DFT results

HSE06 run on monoclinic InBiSe2 in Cm finished: cell volume (Z = 2) = 242.3 Å³
PET-OMAD-S (machine-learned potential) run on trigonal HfZr in P-3m1 finished: unit cell volume = 88.35 Å³, number of formula units Z = 2
HSE06 run on AgCu3TiS4 in P-43m finished: unit-cell volume (Z = 1) = 173.1 Å³
PBEsol run on tetragonal CdSiBi2 in I-42d finished: cell volume V (Z = 4) = 528.2 Å³, volume per atom = 33.01 Å³